Simulation summary

NiSb2Te4 [R-3m] was studied in vdW-DF-C09, where its volume of the unit cell (hexagonal axes, Z = 3) equals 576.6 Å³ and its volume per atom equals 27.46 Å³.
Within r²SCAN+rVV10, PaOSI [R3m] is found to have a conventional cell volume (hexagonal axes) of 280.3 Å³ and a number of atoms in the cell of 12.
Within r2SCAN meta-GGA, scandium monosulfide [P6_3/mmc] is found to have a unit-cell volume of 72.12 Å³ and a number of atoms in the cell of 4.
Y2NBi [P4/nmm] was studied in r2SCAN meta-GGA, where its cell volume (Z = 2) equals 187.2 Å³.
Within PBE+D3(BJ), zinc-blende gallium antimonide [F-43m] is found to have a unit cell volume of 233.7 Å³ and a number of atoms in the cell of 8.
Within r2SCAN meta-GGA, LiAg2Ga [Fm-3m] is found to have a unit cell volume of 250.2 Å³ and a number of formula units Z of 4.
Within DFT (PBEsol), Zr3RuZn2 [P-3m1] is found to have a unit cell volume of 105.3 Å³ and a number of formula units Z of 1.
ordered Zr0.5Ti0.5Si [Pmmm] was studied in r2SCAN meta-GGA, where its unit-cell volume equals 64.86 Å³ and its number of atoms in the cell equals 4.
Rb4PdZnSb2 [C2/m] was studied in r2SCAN meta-GGA, where its unit cell volume (Z = 2) equals 585.0 Å³ and its volume per atom equals 36.56 Å³.
Within AM05, Rb2Pd3Se4 [Fmmm] is found to have a unit cell volume of 996.7 Å³ and a number of formula units Z of 4.
Within rSCAN, ordered Sn0.5Ge0.5 [P3m1] is found to have a unit cell volume of 94.53 Å³ and a number of atoms in the cell of 4.
Within HSE06 hybrid DFT, ScVN2 [R-3m] is found to have a unit cell volume (hexagonal axes, Z = 3) of 115.1 Å³.
Ga4TeSeS2 [P3m1] was studied in r²SCAN+D4, where its unit-cell volume equals 195.8 Å³ and its number of atoms in the cell equals 8.
Within PET-OMat-S (machine-learned potential), Bi2Te5 [Fdd2] is found to have a conventional cell volume (Z = 8) of 2193 Å³.
ScMg3B8 [P6/mmm] was studied in r2SCAN meta-GGA, where its volume of the unit cell (Z = 1) equals 116.4 Å³ and its volume per atom equals 9.700 Å³.
TlNbF6 [R-3] was studied in r2SCAN meta-GGA, where its unit-cell volume (hexagonal axes) equals 389.0 Å³ and its number of atoms in the cell equals 24.